Calculated properties

When tetragonal GaLu3Se2 (space group #139) is calculated with r2SCAN meta-GGA, the magnetic moment is 0.00 μB/formula unit. We ran DFT-LDA on tetragonal Co3Fe (space group #123) (remark: not the ground state; doubtful) and found that its magnetic moment is 0.00 μB/formula unit.